| Crystal | Space group | Method | Result |
|---|---|---|---|
| HfTa(AsO4)3 | R3c | r2SCAN meta-GGA | mean electron effective mass 1.90 electron masses |
| CaPo | Fm-3m | HSE06 + SOC | undoped Seebeck coefficient with scattering by density of states (600 K) 437 μV/K; undoped Seebeck coefficient with scattering by density of states (900 K) 281 μV/K |
| AlBaRbTe3 | Cmcm, orthorhombic | r²SCAN+rVV10 | band centre from the valence band top (filled shells, Te 5s) -10.17 eV; electrons per atom (filled shells, Te 5p) 4.9; band centre from the valence band top (filled shells, Te 5p) -1.56 eV |
| SrAs2O6 | P-31m | r2SCAN meta-GGA | mean phonon frequency (Sr) 134 cm-1; mean phonon frequency (As) 320 cm-1; mean phonon frequency (O) 505 cm-1 |